Simulation summary

* Ag$_3$F$_{12}$Mg$_4$ in Im$\bar{3}$: DFT (r2SCAN) mean phonon frequency 258 cm-1, θ$_D$ (from mean phonon frequency) 494 K, largest phonon band gap 0 cm-1, vibrational zero-point energy 47.9 meV per atom, constant-volume specific heat (Cv, 298 K) 0.629 kJ/(kg K)
* Ag$_2$Cr$_2$GeS$_6$ in C2/m: DFT (r2SCAN) average phonon frequency of the Ag atoms 78 cm-1, average phonon frequency of the Cr atoms 239 cm-1, average phonon frequency of the Ge atoms 178 cm-1, average phonon frequency of the S atoms 275 cm-1
* DyCu4Al8 in I4/mmm: DFT (r2SCAN) average phonon frequency of the Dy atoms 111 cm-1, average phonon frequency of the Cu atoms 153 cm-1, average phonon frequency of the Al atoms 264 cm-1
* Ag$_2$FeSe$_4$Sn in Pmn2$_1$: r2SCAN+rVV10 mean phonon frequency 129 cm-1, θ$_D$ (from mean phonon frequency) 248 K, largest phonon band gap 28 cm-1, vibrational zero-point energy 24.0 meV per atom, constant-volume specific heat (Cv, 298 K) 0.271 kJ/(kg K)
* InNbO3 in R-3: r2SCAN+rVV10 average phonon frequency of the In atoms 72 cm-1, average phonon frequency of the Nb atoms 240 cm-1, average phonon frequency of the O atoms 419 cm-1
* AgBr$_3$Rb$_2$ in Pnma: r2SCAN+rVV10 average phonon frequency of the Rb atoms 74 cm-1, average phonon frequency of the Ag atoms 70 cm-1, average phonon frequency of the Br atoms 88 cm-1
* AlBa$_3$BrS$_4$ in Pnma: r2SCAN+rVV10 average phonon frequency of the Ba atoms 84 cm-1, average phonon frequency of the Al atoms 356 cm-1, average phonon frequency of the S atoms 209 cm-1, average phonon frequency of the Br atoms 95 cm-1
* CRh$_3$Sc in Pm$\bar{3}$m: DFT (r2SCAN) average phonon frequency of the Sc atoms 187 cm-1, average phonon frequency of the Rh atoms 141 cm-1, average phonon frequency of the C atoms 520 cm-1
* S-phase Al$_2$CuMg: DFT (r2SCAN) average phonon frequency of the Mg atoms 195 cm-1, average phonon frequency of the Cu atoms 165 cm-1, average phonon frequency of the Al atoms 250 cm-1
* Ag$_2$As$_2$CaSr in P$\bar{3}$m1: DFT (r2SCAN) mean phonon frequency 119 cm-1, θ$_D$ (from mean phonon frequency) 229 K, largest phonon band gap 0 cm-1, vibrational zero-point energy 22.2 meV per atom, constant-volume specific heat (Cv, 298 K) 0.294 kJ/(kg K)
* AlAs$_2$LiO$_7$ in C2: DFT (r2SCAN) average phonon frequency of the Li atoms 327 cm-1, average phonon frequency of the Al atoms 400 cm-1, average phonon frequency of the As atoms 337 cm-1, average phonon frequency of the O atoms 496 cm-1
* alpha-cristobalite AlO$_4$P: DFT (r2SCAN) average phonon frequency of the Al atoms 488 cm-1, average phonon frequency of the P atoms 668 cm-1, average phonon frequency of the O atoms 536 cm-1